Computed values

[DFT-HSE06] monoclinic Sb2S3 in C2/m, antisite S on the Sb sublattice (S_Sb), site multiplicity 4, Wyckoff letter i, coordinates 0.01, 0, 0.29: transition level above valence band (+1/-1) = 0.66 eV, transition level below conduction band (+1/-1) = 1.11 eV
[DFT-r2SCAN] monoclinic RbCeVO5 in C2/c: energy above hull = 55 meV/atom, cohesive energy = 5.88 eV/atom, density = 4.27 g/cm³
[DFT-r2SCAN] crystalline Zr3WC4 on amorphous Al2O3 with 7 O/nm² between them (remark: a learned potential made the glass; this method failed its lab check): effective work function = 4.321 eV
[DFT-r2SCAN] CoNiPd4 in Cmmm: states at the Fermi level = 0.80 per eV per atom
[DFT-r2SCAN] orthorhombic CoRu2PtNi3 in Imm2: net magnetic moment = 0.77 μB per atom
[DFT-r2SCAN] monoclinic Y4RhSeS2 in P2/m: field gradient Vzz (Rh) = -5.35 ×10²¹ V/m², field gradient's asymmetry (Rh) = 0.41, field gradient Vzz (Se) = 2.92 ×10²¹ V/m², field gradient's asymmetry (Se) = 0.48
[r²SCAN+SOC] Heusler YPd2Bi (remark: The undoped crystal's own electrons and holes change the coefficient by 10 μV/K or more up to 10²¹ per cm³ at 300 K, up to 10²¹ at 600 K and up to 10²¹ at 900 K, and the second set's often at heavier doping and lower temperature too. Those values hang on the overlap, and on giving electrons and holes the same relaxation time. HSE06 gives these bands no gap): undoped conductivity over relaxation time (300 K) = 170 ×10¹⁸ per Ω m s, undoped conductivity over relaxation time (600 K) = 180 ×10¹⁸ per Ω m s, undoped conductivity over relaxation time (900 K) = 190 ×10¹⁸ per Ω m s
[a learned potential] amorphous silicon magnesium yttrium titanium oxynitride (Mg/(Si+Mg+Y+Ti) = 0.34, Y/(Si+Mg+Y+Ti) = 0.22, Ti/(Si+Mg+Y+Ti) = 0.08, N/(N+O) = 0.31): density = 3.552 g/cm³, number density = 80.295 atoms/nm³, mean coordination of the cations = 4.918
[r²SCAN+U] orthorhombic Li2Mn3Cl8 in Cmce: energy above hull = 14 meV/atom, density = 2.64 g/cm³
[DFT-r2SCAN] rhombohedral Sr4SnO6 in R-3c, 119Sn Mössbauer spectrum: isomer shift against CaSnO3 or SnO2 (Sn) = 0.35 mm/s, quadrupole splitting (Sn) = 0.09 mm/s, field gradient Vzz (Sn) = -1.06 ×10²¹ V/m², field gradient's asymmetry (Sn) = 0.00
[DFT-r2SCAN] tetragonal NaBaAgGeS4 in I-4: distance to the next valence band = 1.02 eV
[DFT-PBEsol] MnFe2 in Cmcm, +2.4% biaxial strain in the (100) plane, other dimensions held: density of states within about 0.2 eV of the Fermi level = 1.259 states/eV per atom, energy relative to the unstrained cell = 26.31 meV/atom, mean in-plane stress, positive in tension = 16.51 GPa
[DFT-HSE06] a-Si–O (33.3 at.% Si and 66.7 at.% O), Zn in an interstitial position (Zn_i) (remark: this method missed its lab check; a learned potential made the glass; HSE06 spreads holes too much in silica): standard deviation over sites of the vertical level above valence band (charge +2 to +1) = 0.46 eV, standard deviation over sites of the vertical level above valence band (charge +1 to +2) = 0.31 eV, standard deviation over sites of the vertical level above valence band (charge +1 to 0) = 0.20 eV, standard deviation over sites of the vertical level above valence band (charge 0 to +1) = 0.36 eV
[r²SCAN+rVV10] Sr5Bi3F in I4/mcm: distance to the next valence band = 0.00 eV
[r²SCAN with HSE06 band edges] chalcopyrite BeSiAs2 in I-42d, interstitial Be, in the growth that favours it most: formation energy with Fermi level in mid gap = 2.79 eV
[Boltzmann equation in r²SCAN+rVV10] tetragonal BeF2 in P42/nmc, temperature: 300: mean lattice thermal conductivity at 300 K by the Boltzmann equation in r2SCAN = 22.30 W/(m K), lattice thermal conductivity in its worst direction at 300 K by the Boltzmann equation in r2SCAN = 0.67 W/(m K), ratio of the lattice thermal conductivity in r2SCAN with dispersion forces at 300 K in the best direction to that in the worst = 49.8, mean width of the phonons, as a share of their frequency, in r2SCAN with dispersion forces at 300 K = 1.8 %, share of the lattice thermal conductivity that is tunnelling between modes at 300 K by the Boltzmann equation in r2SCAN = 1.00 %
[DFT-r2SCAN] Ta6TiV3Ag2 in I4mm, on the lattice of Zr6TiV3Ag2: mean distance to the nearest neighbour = 2.866 Å, mean distance from the Ta site to its first shell of neighbours = 3.098 Å
[DFT-r2SCAN] monoclinic Cu2CdGeSe4 in Pc: bulk modulus = 62 GPa
[PBE0, of the electrons alone, at long wavelengths] cubic Er2W3O12 in Ia-3d: refractive index = 1.637, birefringence = 0.000
[DFT-r2SCAN] tetragonal YRhSbO in P4/nmm: nearest neighbours (Y–O) = 2.28 Å, nearest neighbours (Rh–Sb) = 2.57 Å
[r²SCAN+rVV10] rhombohedral NaYTeS in R3m: energy above hull = 41 meV/atom, cohesive energy = 4.59 eV/atom, density = 4.26 g/cm³, formation energy with spin-orbit coupling = -1.822 eV/atom
[rVV10] monoclinic ZnWS4 in P2/c: shear modulus (Hill average) = 19.20 GPa, Young's modulus (Hill average) = 49.37 GPa, highest zone-centre vibration of the computed cell = 432.7 cm⁻¹, Poisson's ratio (Hill average) = 0.286
[r²SCAN+rVV10] orthorhombic Ti2Sb in Pnma (remark: doubtful: it includes the strain energy of another functional's geometry): formation energy = -0.54 eV per atom
[DFT-r2SCAN] monoclinic Nb5Ru in C2/m: formation energy = -0.20 eV per atom
[DFT-r2SCAN] triclinic SiGeN2O in P1, (001) biaxial strain, ε = -0.75% (remark: without LO-TO splitting): highest zone-center phonon frequency = 967 cm⁻¹
[DFT-r2SCAN] Mg2Zr5O12 in P-1: bulk modulus = 184 GPa
[r²SCAN+rVV10] tetragonal ZrInBi in I4/mmm: interband ε2 (3 eV) = 19, interband ε2 (5 eV) = 8.9
[DFT-r2SCAN] orthorhombic Sr3In2Ge2 in Immm: field gradient Vzz (In) = -2.59 ×10²¹ V/m², field gradient's asymmetry (In) = 0.79, quadrupole coupling size (In) = 48.3 MHz, highest NQR line (In) = 7.63 MHz, field gradient Vzz (Ge) = -5.09 ×10²¹ V/m², field gradient's asymmetry (Ge) = 0.11
[r²SCAN+rVV10 with HSE06 band edges] orthorhombic SrCa2Te3 in Immm, Ca monovacancy (V_Ca): zero phonon line (electron capture at charge -1) = 1.77 eV, relaxation energy (electron capture at charge -1) = 0.31 eV, mean phonon energy (electron capture at charge -1) = 19 meV, lower bound on the Huang Rhys factor (electron capture at charge -1) = 16.2, classical barrier to nonradiative capture (electron capture at charge -1) = 1.72 eV, emission peak if radiative (electron capture at charge -1) = 1.46 eV
[r²SCAN+rVV10 shifted to the HSE06 gap] triclinic C7H9AuN4S2 in P-1: refractive index at long wavelengths = 1.87, electronic permittivity = 3.48, refractive index at 589 nm = 1.93, birefringence at long wavelengths = 0.273, birefringence at 589 nm = 0.306, Abbe number = 20
[PET-OMAD-S (machine-learned potential)] Ga2AlN2Sb in Cm: lowest optical phonon at the zone centre (negative if imaginary) = 74.36 cm⁻¹
[DFT-r2SCAN] monoclinic Hf2(PO4)2(SO4) in Cc: field gradient Vzz (S) = -1.04 ×10²¹ V/m², field gradient's asymmetry (S) = 0.77, quadrupole coupling size (S) = 1.75 MHz, highest NQR line (S) = 0.959 MHz